DFT results

compound  space group  theory  result  observed
Ag2 Ba1 Ge1 S3 Se1  P1  r2SCAN+rVV10  CV,m at 50 K 81.6 J/(mol K); CV,m at 100 K 132.8 J/(mol K); CV,m at 200 K 173.6 J/(mol K); CV,m at 298 K 186.4 J/(mol K); CV,m at 600 K 196.0 J/(mol K); CV,m at 1000 K 198.4 J/(mol K)  -
Co2 Si1 Ti1  Fm3̄m  PBEsol+DMFT  Sommerfeld parameter γ 21.788 mJ/(mol K²)  -
Au1 Nb1  P4/mmm  PBEsol+DMFT  Sommerfeld parameter γ 4.878 mJ/(mol K²)  -
C1 Ge2 N1 Ti4  P3̄m1  r²SCAN  distance to the convex hull 14 meV per atom; atomization energy per atom 5.95 eV per atom; density of states at the Fermi level 0.40 per eV per atom; band value of the electronic specific heat coefficient 7.60 mJ/(mol K²); mass per unit volume 5.79 g/cm³  -
Al1 Au1 Ti1  I4mm  PBEsol+DMFT  Sommerfeld parameter γ 4.476 mJ/(mol K²)  -
Ba1 Sr2 Te3  P3̄m1  PBEsol  entropy (298.15 K) 284.40 J/(mol K)  -
O4 Si1 Zr1  I4₁/amd  r²SCAN  mean coefficient of linear thermal expansion at T = 300 K 2.821 ppm/°C; thermodynamic Grüneisen parameter γth at 300 K 0.760; heat capacity at constant pressure (300 K) 99.42 J/(mol K); entropy (298.15 K) 83.40 J/(mol K)  linear thermal expansion coefficient 4.2 10⁻⁶/K (zircon, 273 to 1273 K, mean over range), Grüneisen parameter 1.071 (zircon, 298 K), heat capacity 101 J/(mol K) (zircon, 294 to 324 K), standard entropy 84 J/(mol K) (zircon, 298 K)
Au3 Sc1 Y2  P4/mmm  r²SCAN  distance to the convex hull 38 meV per atom; atomization energy per atom 4.64 eV per atom; density of states at the Fermi level 0.56 per eV per atom; band value of the electronic specific heat coefficient 7.98 mJ/(mol K²); mass per unit volume 10.34 g/cm³; formation energy with SOC -0.916 eV per atom  -
Bi1 Ca3 N1  P6₃/mmc  r2SCAN+rVV10  CV,m at 50 K 35.0 J/(mol K); CV,m at 100 K 68.5 J/(mol K); CV,m at 200 K 100.0 J/(mol K); CV,m at 298 K 111.5 J/(mol K); CV,m at 600 K 121.0 J/(mol K); CV,m at 1000 K 123.5 J/(mol K)  -
Co7Cu  Imm2  PBEsol+DMFT  Sommerfeld parameter γ 106.96 mJ/(mol K²)  -
Ge3 In1 Mg4 Sr2  P4̄m2  r²SCAN  distance to the convex hull 57 meV per atom; atomization energy per atom 2.91 eV per atom; density of states at the Fermi level 0.23 per eV per atom; band value of the electronic specific heat coefficient 5.4 mJ/(mol K²); mass per unit volume 4.13 g/cm³  -
Co4 Si7 Sn1  P4̄3m  PBEsol  mean coefficient of linear thermal expansion at T = 300 K 9.107 ppm/°C; thermodynamic Grüneisen parameter γth at 300 K 1.798; heat capacity at constant pressure (300 K) 266.9 J/(mol K); entropy (298.15 K) 275.8 J/(mol K)  -